compound & symmetry & system & functional & surface formation energy [J/m2] \\
\hline
TiMnRuAl intermetallic & F-43m, No. 216 & (210) slab & r2SCAN+rVV10 & 2.52 \\
TcFeAl2 intermetallic & Fm-3m, No. 225 & (110) slab & r²SCAN & 1.98 \\
WFe5P3 (tungsten iron phosphide) & Amm2, No. 38 & (102) slab & r²SCAN & 1.48 \\
BiGaO3 (bismuth gallium oxide) & Cmcm, No. 63 & (130) slab & r²SCAN & 0.48 \\